Simulation summary

Ta-Cr-Ag compound Ta2CrAg (P4/mmm) by PBEsol+DMFT => electronic specific heat coefficient Cel/T 8.300 mJ/(mol K²)
La-Sn compound La4Sn3 (I-43d) by r2SCAN => energy above the convex hull 0.0 meV per atom, atomization energy per atom 4.57 eV/atom, N(EF) 0.05 per eV per atom, Sommerfeld constant without mass enhancement 0.77 mJ/(mol K²), density 6.34 g cm⁻³, formation energy per atom including spin-orbit coupling -0.935 eV/atom
Mg-Ir-Ga compound MgIr2Ga (P4/mmm) by r2SCAN => energy above the convex hull 0.0 meV per atom, atomization energy per atom 5.21 eV/atom, N(EF) 0.24 per eV per atom, Sommerfeld constant without mass enhancement 2.24 mJ/(mol K²), density 14.14 g cm⁻³, formation energy per atom including spin-orbit coupling -0.482 eV/atom
cerium niobium germanide (CeNbGe3) (P6_3/mmc) by r2SCAN => energy above the convex hull 0.0 meV per atom, atomization energy per atom 5.04 eV/atom, N(EF) 0.47 per eV per atom, Sommerfeld constant without mass enhancement 5.50 mJ/(mol K²), density 7.36 g cm⁻³
V-Cr-Mn compound V3Cr2Mn (P4/mmm) by r2SCAN => energy above the convex hull 15 meV per atom, atomization energy per atom 4.10 eV/atom, N(EF) 0.71 per eV per atom, Sommerfeld constant without mass enhancement 10.08 mJ/(mol K²), density 6.78 g cm⁻³
hexagonal lanthanum tribromide (LaBr3) by r2SCAN+rVV10 => vibrational entropy S_vib at T = 50 K 26.4 J/(mol K), vibrational entropy S_vib at T = 100 K 72.0 J/(mol K), vibrational entropy S_vib at T = 200 K 133.6 J/(mol K), vibrational entropy S_vib at T = 298 K 172.0 J/(mol K), vibrational entropy S_vib at T = 600 K 240.8 J/(mol K), vibrational entropy S_vib at T = 1000 K 291.6 J/(mol K); vs observed: standard entropy 182 J/(mol K) (hexagonal, 298 K)
Mn-Mo compound Mn3Mo (Immm), under biaxial strain of -0.8% in the (001) plane by PBEsol+DMFT => electronic specific heat coefficient Cel/T 57.00 mJ/(mol K²)
uranium copper arsenide (U2Cu4As5) (I4/mmm) by r2SCAN => energy above the convex hull 3 meV per atom, atomization energy per atom 4.23 eV/atom, N(EF) 0.48 per eV per atom, Sommerfeld constant without mass enhancement 12.4 mJ/(mol K²), density 9.32 g cm⁻³, formation energy per atom including spin-orbit coupling -0.509 eV/atom